{"formula": "YAuPb", "sg": "F-43m", "xc": "PBE", "unit-cell volume [Å³]": 322.6, "number of atoms in the cell": 12}
{"formula": "rock-salt aluminium nitride", "xc": "PBE", "unit-cell volume (Z = 4) [Å³]": 67.90}
{"formula": "Lu₂CN₂O₂", "sg": "P6₃/mmc", "xc": "r2SCAN", "unit-cell volume (14 atoms) [Å³]": 184.6, "volume per atom [Å³]": 13.19}
{"formula": "K₂ZnSe₂", "sg": "Ibam", "xc": "PET-OMat-S (machine-learned potential)", "unit-cell volume [Å³]": 611.7, "number of atoms in the cell": 20}
{"formula": "Cu₃Al", "sg": "Pmm2", "xc": "r2SCAN", "unit-cell volume [Å³]": 48.57, "number of atoms in the cell": 4}
{"formula": "CaPdGa₅", "sg": "P4/mmm", "xc": "r2SCAN", "unit-cell volume (Z = 1) [Å³]": 129.6}
{"formula": "Zr3TaC4", "sg": "Cmmm", "xc": "optB88-vdW", "unit-cell volume [Å³]": 201.2, "number of formula units Z": 2}
{"formula": "SrMgAgAl2", "sg": "Imm2", "xc": "TPSS", "unit-cell volume [Å³]": 233.2, "number of formula units Z": 2}